First-principles data

DFT-r2SCAN run on monoclinic HgCdO2 (100) surface in C2/m, terminated by O over HgCd finished: offset of occupied surface levels above the VB edge = 0.38 eV, mean of the two principal surface stresses (tension positive) = -0.2 N/m
DFT-r2SCAN run on tetragonal Be15AlSi16As32 in I-4 finished: shear modulus = 55 GPa, Young's modulus of elasticity = 134 GPa
DFT-HSE06 run on orthorhombic Si2CGe (110) surface in Fmm2, 8.1 Å thick film finished: surface electron affinity χ = 4.5 eV
r2SCAN+rVV10 run on NaTi3Bi5 in P6/mmm finished: intensity reflection coefficient at 450 nm = 44 %, intensity reflection coefficient at 550 nm = 44 %, intensity reflection coefficient at 633 nm = 41 %, intensity reflection coefficient at 650 nm = 40 %
DFT-r2SCAN run on rhombohedral Sr6CaHf(BO3)6 in R-3, temperature: 300 K finished: lattice contribution to the thermal conductivity along a within one grain of size 100 nm = 1.1 W m-1 K-1, lattice thermal conductivity along the b axis within a single 100 nm grain = 1.1 W m-1 K-1, phonon thermal conductivity in the c direction inside one 100 nm grain = 1.4 W m-1 K-1
DFT-r2SCAN run on orthorhombic Mg3Ni6Si5 in Pmmn finished: Ni 3d partial density of states at the Fermi level per eV per Ni atom = 0.58, Si 3p partial density of states at the Fermi level per eV per Si atom = 0.47
r2SCAN+rVV10 run on Ba6Sb3As in P21/c, 121Sb Mössbauer spectrum finished: average Mössbauer isomer shift (IS) referenced to InSb = 0.91 mm/s
DFT-HSE06 run on trigonal InGeSbO6 in P312 finished: calculated energy band gap = 3.6 eV
DD-r2SCANH run on tetragonal Al2GeSe in I-42d, -2.4% (001) biaxial strain, out-of-plane dimension fixed finished: calculated E_g (direct) = 2.105 eV
DFT-r2SCAN run on orthorhombic Ga4PAsSb2 in Pmm2, uniaxially strained by +1.5% along [010] finished: calculated E_g (direct) = 0.301 eV
HSEsol run on AgAl3 in Pmmm, on the lattice of NiAl3 finished: calculated energy band gap = 0.0 eV
DFT-r2SCAN run on monoclinic Cd3Zn3TeS3Se2 in Cm, neutral cadmium monovacancy (VCd) (next to 1 S and 3 Se), supercell size: 36 atoms, reference: pure elements finished: E_form = 3.6 eV